DFT results

Crystal  Space group  Method  Remark  Result
fluorite-type copper dialuminide  Fm-3m  PET-OMAD-S (machine-learned potential)  -  volume of the conventional unit cell (Z = 4) 188.0 Å³
Y2BiSb  P4/mmm  DFT-r2SCAN  -  volume of the conventional unit cell (4 atoms) 123.0 Å³
GaIn2NaI4  P2/m  DFT (LDA)  -  volume of the conventional unit cell (8 atoms) 273.6 Å³
O3-lithium cobaltate  -  PET-OMat-S (machine-learned potential)  -  volume of the conventional unit cell (hexagonal axes, 12 atoms) 97.61 Å³
Bi4NiLa2  P-4m2  r2SCAN+rVV10  -  volume of the conventional unit cell (Z = 1) 204.5 Å³
bcc tantalum metal  -  revTPSS  -  volume of the conventional unit cell 35.34 Å³; number of atoms in the cell 2
Ga2CuInO4  P-6m2  PBE+U  -  volume of the conventional unit cell 99.69 Å³; number of atoms in the cell 8
Ag2GeS3  Cmc2_1  r2SCANh  -  volume of the conventional unit cell (Z = 4) 536.4 Å³
FeSnMgF6  C2  PET-OMat-S (machine-learned potential)  -  volume of the conventional unit cell (Z = 2) 264.3 Å³
NiRu2TiSi4  Pm  DFT-PBEsol  -  volume of the conventional unit cell (8 atoms) 107.8 Å³
Pd2Si  I4/mmm  PET-OMat-S (machine-learned potential)  doubtful  volume of the conventional unit cell (6 atoms) 93.88 Å³
InSbO4  Cmmm  DFT-r2SCAN  -  volume of the conventional unit cell (Z = 2) 147.7 Å³; volume per atom 12.31 Å³
Ag2MoO4  Fd-3m  vdW-DF2  -  volume of the conventional unit cell 890.4 Å³; number of formula units Z 8; volume per atom 15.90 Å³
Sn2BeN2  P1  r2SCAN+rVV10  -  volume of the conventional unit cell 1231 Å³; number of atoms in the cell 80
Sc3Hf4N8  C2/m  DFT-r2SCAN  -  volume of the conventional unit cell 363.9 Å³; number of formula units Z 2
CuCsF4  P4/mmm  DFT-PBE  -  volume of the conventional unit cell (6 atoms) 100.4 Å³
AlInZnO4  Imma  DFT-PBEsol  -  volume of the conventional unit cell (28 atoms) 310.9 Å³
tantalum mononitride (TaN)  I4_1md  DFT-r2SCAN  -  volume of the conventional unit cell 86.16 Å³; number of atoms in the cell 8
Ga5In3P4As4  Cm  DFT-r2SCAN  -  volume of the conventional unit cell 750.5 Å³; number of formula units Z 2
strontium metavanadate (SrV2O6)  C2/m  DFT-PBEsol  -  volume of the conventional unit cell (Z = 2) 294.7 Å³
lutetium monosilicide (LuSi)  I4_1/amd  DFT-PBE  -  volume of the conventional unit cell 320.6 Å³; number of atoms in the cell 16
Zr2KO2N  P6_3/mmc  DFT-r2SCAN  -  volume of the conventional unit cell 165.2 Å³; number of formula units Z 2
Co3Fe  Pmm2  PET-OMat-S (machine-learned potential)  -  volume of the conventional unit cell 42.90 Å³; number of atoms in the cell 4
PbSnBeMgP4  I-4  DFT-PBEsol  -  volume of the conventional unit cell (Z = 2) 361.6 Å³; volume per atom 22.60 Å³